{"compound": "R3m GeTe (112̄0) on R3̄m BaGeF₆ (011̄2)", "method": "r2SCAN+rVV10", "interfacial work of separation [J/m²]": 0.26, "shortest distance across the interface [angstrom]": 2.33, "interface dipole [eV]": -0.01}
{"compound": "R3̄c LaCuO₃ (112̄0) on P6₄22 TaSi₂ (101̄0)", "method": "r2SCAN+rVV10", "interfacial work of separation [J/m²]": 4.26, "shortest distance across the interface [angstrom]": 1.64, "work function of LaCuO₃ minus that of TaSi₂ [eV]": 2.12}
{"compound": "Fm-3m KH(110) on F-43m GaN(110)", "method": "r2SCAN+rVV10", "interfacial work of separation [J/m²]": 1.31, "shortest distance across the interface [angstrom]": 1.65, "interface dipole [eV]": -3.44}
{"compound": "I4/mmm TiGa₃ (112) on Fm3̄m Rb₂S (110)", "method": "r2SCAN+rVV10", "remark": "this method failed a lab check: work of separation", "interfacial work of separation [J/m²]": 0.773}
{"compound": "Pnma SrRuO3(010) on P-4m2 Ga2AsP(001) [zincblende (100)]", "method": "r2SCAN+rVV10", "remark": "this method failed a lab check: work of separation", "interfacial work of separation [J/m²]": 2.14}
{"compound": "P3̄m1 Sc₂C (0001) on P6₃/m Si₃N₄ (101̄0)", "method": "r2SCAN+rVV10", "remark": "this method failed a lab check: work of separation", "interfacial work of separation [J/m²]": 3.30}
{"compound": "F-43m BeTe(110) on I-42d CuInSe2(110), fit 2", "method": "r2SCAN+rVV10", "interfacial work of separation [J/m²]": 0.23, "minimum film–substrate interatomic distance [angstrom]": 2.21, "interface dipole [eV]": -0.22}
{"compound": "Pm3̄m NdZn (110) on Ia3̄ La₂O₃ (110)", "method": "r2SCAN+rVV10", "remark": "this method failed a lab check: work of separation", "interfacial work of separation [J/m²]": 1.37}
{"compound": "WO₃ (1̄01) (monoclinic tungsten trioxide type) covered by Cu (111)", "method": "r2SCAN+rVV10", "remark": "this method failed a lab check: a work of adhesion's change between two substrates", "interfacial work of separation [J/m²]": 0.72, "work of adhesion (capped at twice the metal surface energy) [J/m²]": 0.72, "equilibrium wetting angle θ_eq [degrees]": 128}
{"compound": "Rh(111) on LaAlO3(11−20) (rhombohedral perovskite structure)", "method": "r2SCAN+rVV10", "remark": "this method failed a lab check: a work of adhesion's change between two substrates", "interfacial work of separation [J/m²]": 1.44, "work of adhesion (capped at twice the metal surface energy) [J/m²]": 1.44, "equilibrium wetting angle θ_eq [degrees]": 117}
{"compound": "Fm3̄m HfN (100) on Im3̄m W (100)", "method": "r2SCAN+rVV10", "interfacial work of separation [J/m²]": 6.63, "shortest distance across the interface [angstrom]": 2.19, "work function of HfN minus that of W [eV]": -2.03}
{"compound": "Pm3̄m PrHg (110) on Im3̄m W (110)", "method": "r2SCAN+rVV10", "interfacial work of separation [J/m²]": 2.97, "shortest distance across the interface [angstrom]": 2.82, "work function of PrHg minus that of W [eV]": -1.61}
{"compound": "P4/mbm Mo₃B₂ (201) on P4₂/nmc HfO₂ (100)", "method": "r2SCAN+rVV10", "remark": "this method failed a lab check: work of separation", "interfacial work of separation [J/m²]": 2.00}
{"compound": "P63/mmc MgMoN2(0001) on P63mc ZnO(11-20)", "method": "r2SCAN+rVV10", "interfacial work of separation [J/m²]": 2.08, "shortest distance across the interface [angstrom]": 1.93}
{"compound": "P4₂/mnm SnO₂ (100) on P6₃/mmc MoTe₂ (0001)", "method": "r2SCAN+rVV10", "interfacial work of separation [J/m²]": 0.38, "shortest distance across the interface [angstrom]": 3.18, "interface dipole [eV]": 0.95}
{"compound": "Imm2 Cu₂GeTe₃ (010) on I4/mmm SrO₂ (001)", "method": "r2SCAN+rVV10", "remark": "this method failed a lab check: work of separation", "interfacial work of separation [J/m²]": 0.301}
{"compound": "F4̄3m AlSb (110) on Fm3̄m CaO (100), coincidence cell 2", "method": "r2SCAN+rVV10", "interfacial work of separation [J/m²]": 0.501, "shortest distance across the interface [angstrom]": 1.76, "interface dipole [eV]": 1.55}
{"compound": "P6̄m2 MoP (101̄0) on Im3̄ IrP₃ (110)", "method": "r2SCAN+rVV10", "remark": "this method failed a lab check: work of separation", "interfacial work of separation [J/m²]": 1.96}
{"compound": "Al₂SiO₅ (001) (andalusite type) covered by Ru (0001)", "method": "r2SCAN+rVV10", "remark": "this method failed a lab check: a work of adhesion's change between two substrates", "interfacial work of separation [J/m²]": 1.09, "work of adhesion (capped at twice the metal surface energy) [J/m²]": 1.09, "equilibrium wetting angle θ_eq [degrees]": 132}
{"compound": "Pm-3m NdCd(110) on P-4m2 CdZnTe2(100) [zincblende (110)]", "method": "r2SCAN+rVV10", "remark": "this method failed a lab check: work of separation", "interfacial work of separation [J/m²]": 1.32}
{"compound": "R-3m Y2C(0001) on P4/nmm BiOF(001), fit 2", "method": "r2SCAN+rVV10", "remark": "this method failed a lab check: work of separation", "interfacial work of separation [J/m²]": 2.83}
{"compound": "Fm3̄m HfC (100) on P4₂/mnm IrO₂ (110)", "method": "r2SCAN+rVV10", "interfacial work of separation [J/m²]": 2.57, "shortest distance across the interface [angstrom]": 1.48, "work function of HfC minus that of IrO₂ [eV]": -1.91}
{"compound": "P4/mmm TiAl (001) on P4₂/mnm GeO₂ (110), coincidence cell 4", "method": "r2SCAN+rVV10", "remark": "this method failed a lab check: work of separation", "interfacial work of separation [J/m²]": 3.43}
{"compound": "Fm3̄m Pt (100) on P2₁3 CoSi (100)", "method": "r2SCAN+rVV10", "interfacial work of separation [J/m²]": 4.38, "shortest distance across the interface [angstrom]": 2.26, "work function of Pt minus that of CoSi [eV]": 1.23}